DFT results

With HSE06 hybrid DFT, we obtain for a Zn–Fe defect pair (Zn_Ga–Fe_Ga) in beta-Ga2O3 (space group C2/m) (remark: another spin is within 0.1 eV) a net magnetic moment of the defect with charge +2 of 6 Bohr magnetons and a net magnetic moment of the defect with charge +1 of 3 Bohr magnetons.
With r2SCAN+rVV10 with HSE06 band edges, we obtain for the tetragonal Mo5Si3 (110)/tetragonal TeO2 (110) interface (remark: this method failed a lab check: a barrier's change between two metals on one substrate) an electron barrier height of 1.55 eV and a hole barrier height of 2.58 eV.
With r2SCAN meta-GGA, we obtain for orthorhombic CaPtAgAl5 (space group Imm2) a ΔHf of -0.53 eV per atom.
With r2SCAN+rVV10 with HSE06 band edges, we obtain for the hexagonal Li3P (10-10)/monoclinic Ba2TiO4 (001) heterojunction a valence band offset Ev(Li3P) − Ev(Ba2TiO4) of 2.99 eV and a conduction band offset Ec(Li3P) − Ec(Ba2TiO4) of -1.49 eV.
Calculations on monoclinic SrGeSe2 (space group C2/c) with r2SCAN+rVV10 yield a Bader volume averaged over Sr sites of 19.5 Å3, a Bader volume averaged over Ge sites of 22.0 Å3 and a Bader volume averaged over Se sites of 35.7 Å3.
Calculations on orthorhombic MgIn2 (space group Immm) with r2SCAN meta-GGA yield a worst-axis resistivity scaling figure of merit ρ0 × λ of 9.57 ×10⁻¹⁶ Ω m².
With DFT-LDA, we obtain for a (100) film of TaGeSb (ca. 7 Å thick, in the ordered crystal's own setting, outermost Ta sites occupied by Zr) a computed energy gap of 0.00 eV.
Calculations on LaFClI (space group R3m) (+0.75% biaxial strain in the (0001) plane) with PET-MAD-S 1.6+D3(BJ) (machine-learned potential) yield an average volume per atom of 27.8 Å^3/atom.